DFT results

MnCrHfO7 (P-3), start: r²SCAN; G0W0 from r2SCAN; QP gap Eg from r2SCAN-based G0W0 3.73 eV; smallest direct QP gap between same-spin bands from single-shot GW on r2SCAN 3.79 eV; energy separation between spin-up and spin-down conduction band edges from one-shot GW on r2SCAN 0.06 eV; spin splitting ΔE_VBM (G₀W₀/r²SCAN) 0.49 eV
Tl3S5 (P-1); r2SCAN+rVV10; average partial charge on thallium by Bader partitioning 0.62 e; average partial charge on sulfur by Bader partitioning -0.37 e
BaNb2As2 (I4/mmm); r2SCAN; plasma frequency 3.46 eV; Fermi velocity vF (rms) 4.98 ×10⁵ m/s; interconnect figure of merit ρλ 22.2 ×10⁻¹⁶ Ω m²; smallest intraband plasma frequency 1.95 eV; maximum plasma energy ħω_p 4.01 eV; ρλ product along the best axis 17.6 ×10⁻¹⁶ Ω m²
AlV4Se8 (F-43m, cubic); HSE06; calculated bandgap 0.45 eV
Li2PmSmSe4 (P2/m, monoclinic); r2SCAN (remark: 4f levels left out); E_above_hull 0.0 meV per atom; volumetric mass density 5.32 g/cc
BaAlSi4O3N5 (Cmc21, orthorhombic), for T = 300 K; r2SCAN; frequency ω at which the normalized cumulative κL reaches 50% 258 cm^-1; frequency ω at which the normalized cumulative κL reaches 90% 583 cm^-1
YCu2Zn (Pnma, orthorhombic); r2SCAN; volume per atom 16.6 Å³/atom
LiTlCaO3 (P21/m, monoclinic); r2SCAN; energy separation between the two highest valence bands 0.11 eV